First-principles data

formula, space group, theory, result
chalcopyrite BeSiAs2, -, DFT-HSE06, conventional cell volume (16 atoms) 301.8 Å³; volume per atom 18.86 Å³
Mg2 Sn5, I-4m2, DFT-r2SCAN, unit-cell volume (14 atoms) 446.0 Å³
InAl3Sb4, Cm, DFT (LDA), unit cell volume (16 atoms) 480.2 Å³; volume per atom 30.01 Å³
Ag3 Au1 S2, R32, DFT (LDA), conventional cell volume (hexagonal axes) 392.5 Å³; number of formula units Z 3